Computed values

r²SCAN+rVV10 run on LiCmPo2 [R-3m] finished: total magnetic moment = 0.00 μB per formula unit
r²SCAN+rVV10 run on face-centered cubic Au(111)/tetragonal AgGaSe2(103) stack finished: shortest interatomic distance across the interface = 2.45 Å, interfacial dipole = -0.44 eV
r²SCAN run on Ni8Pt2Sn [C2/m] finished: magnitude of the Pt spin magnetic moment with spin-orbit coupling = 0.29 μB, spin contribution to the total magnetic moment with SOC = 4.94 μB per formula unit
r²SCAN and r²SCAN+rVV10 run on Cu2MgSiTe4 [I-42m] finished: electronic part of the relative permittivity (εel) = 9.25, lattice contribution to the permittivity ε_latt = 1.46, optical index n = 3.04, linear birefringence = 0.175, electronic zero-frequency reflectivity R(0) = 0.255, electronic part of the polarisability (αel) = 38.4 Å³ per formula unit